Formula & Space group & Theory & Result \\
\hline
AuWZr2 & P4/mmm, #123 & vdW-DF3-opt2 & unit cell volume (Z = 1) 76.20 Å³ \\
FeMo4Se8 & F-43m, #216 & MACE-MPA-0 (machine-learned potential) & unit cell volume 1070 Å³; number of atoms in the cell 52 \\
Al2Nb5Ti & P-4m2, #115 & GGA-PBEsol & unit cell volume (8 atoms) 135.1 Å³ \\
ClI3Zr & P6_3mc, #186 & vdW-DF & unit cell volume (10 atoms) 484.1 Å³; volume per atom 48.41 Å³ \\
CuBiS2 & R3m & GGA-PBE & unit cell volume (hexagonal axes) 289.3 Å³; number of formula units Z 3; volume per atom 24.11 Å³ \\
AuLaS2 & P2_1/m, #11 & GGA-PBEsol & unit cell volume 242.6 Å³; number of atoms in the cell 8 \\
CsInSi7Te12 & P1, #1 & GGA-PBEsol & unit cell volume 967.7 Å³; number of atoms in the cell 21 \\
Ga3Ge2RuY3 & P-62m, #189 & r²SCAN & unit cell volume 177.4 Å³; number of atoms in the cell 9 \\
α-V2O5 & Pmmn & GGA-PBEsol & unit cell volume (Z = 2) 174.9 Å³ \\
pyrite-type iron ditelluride & - & PET-OMAD-S (machine-learned potential) & unit cell volume (Z = 4) 239.0 Å³ \\
ScGa(PO4)2 & Pmc21 & r2SCAN+U & unit cell volume (24 atoms) 279.6 Å³ \\
AsGa3S3Sb2Zn3 & Cm, #8 & r2SCAN+D3(BJ)-ATM & unit cell volume 553.1 Å³; number of atoms in the cell 24; volume per atom 23.05 Å³ \\
Fe4GaTi3 & P4/mmm, #123 & SevenNet-l3i5 (machine-learned potential) & unit cell volume 101.4 Å³; number of formula units Z 1 \\
AlAs2Ga2N & Cm, #8 & r²SCAN & unit cell volume 218.6 Å³; number of atoms in the cell 12 \\
Nb2S11Tl4 & P-1, #2 & HSE06+D3 & unit cell volume 829.3 Å³; number of formula units Z 2 \\
CsCl-type MgSc & - & MACE-MPA-0 (machine-learned potential) & unit cell volume 46.42 Å³; number of atoms in the cell 2; volume per atom 23.21 Å³ \\
1T-platinum(IV) sulfide & - & LDA & unit cell volume 49.48 Å³; number of formula units Z 1; volume per atom 16.49 Å³ \\
C3NScTi3 & R3m, #160 & r²SCAN & unit cell volume (hexagonal axes, 24 atoms) 251.0 Å³ \\
BaCdNi2 & R-3m, #166 & TM & unit cell volume (hexagonal axes, Z = 3) 268.8 Å³; volume per atom 22.40 Å³ \\
AuMgPd2 & P4/mmm, #123 & r²SCAN & unit cell volume 63.25 Å³; number of atoms in the cell 4; volume per atom 15.81 Å³ \\
Au3GeMg3 & R-3m, #166 & PET-MAD-S 1.6 (machine-learned potential) & unit cell volume (hexagonal axes) 406.4 Å³; number of atoms in the cell 21 \\
IrPtSi2 & P2_1/m, #11 & GGA-PBE & unit cell volume (Z = 2) 119.2 Å³ \\
copper aluminum telluride & I-42d, #122 & r²SCAN & unit cell volume 438.3 Å³; number of atoms in the cell 16 \\
half-Heusler LiMgP & F-43m, #216 & HSEsol & unit cell volume 211.3 Å³; number of formula units Z 4 \\